First-principles data

r2SCAN+rVV10 run on BrNdS (P21/c, #14), at 300 K finished: frequency ω at which the normalized cumulative κ_L of 100 nm grains reaches 50% = 65 cm-1, frequency ω at which the normalized cumulative κ_L of 100 nm grains reaches 90% = 251 cm-1
r2SCAN+U run on lithium iron(III) oxide (Pna21, #33), at 600 K finished: frequency ω at which the normalized cumulative κ_L of 100 nm grains reaches 50% = 90 cm-1, frequency ω at which the normalized cumulative κ_L of 100 nm grains reaches 90% = 200 cm-1
r2SCAN run on calcium iron nitride Ca3Fe2N4 (Imm2, #44), at 300 K finished: frequency ω at which the normalized cumulative κ_L of 100 nm grains reaches 50% = 86 cm-1, frequency ω at which the normalized cumulative κ_L of 100 nm grains reaches 90% = 222 cm-1
r2SCAN+rVV10 run on Se4Sr5Te (I4/m, #87), at 600 K finished: frequency ω at which the normalized cumulative κ_L of 100 nm grains reaches 50% = 66 cm-1, frequency ω at which the normalized cumulative κ_L of 100 nm grains reaches 90% = 107 cm-1